- 211 MAX phase AlTi₂C, +2% uniaxial strain along [0001]: LDA N(E) within ~0.2 eV of E_F 0.366 states/eV per atom
- monoclinic cesium terbium dysprosium sulfide (Cs₃Tb₂DyS₆) (C2/m, No. 12): r2SCAN+rVV10 (remark: 4f levels left out) hull distance 3 meV atom⁻¹, calculated density 5.16 g cm⁻³
- tetragonal intermetallic ScTiAg₈ (P4/m, No. 83): GGA-PBEsol second-order elastic constant C33 153.2 GPa, second-order elastic constant C44 76.48 GPa, Poisson's ratio (Voigt–Reuss–Hill average) 0.326, polycrystalline longitudinal elastic wave velocity v_l 4.426 km/s, polycrystalline transverse sound velocity 2.249 km/s, Debye temperature derived from elastic moduli 293.4 K
- Ti2GeO2 (P1): r²SCAN average volume per atom 12.4 A^3/atom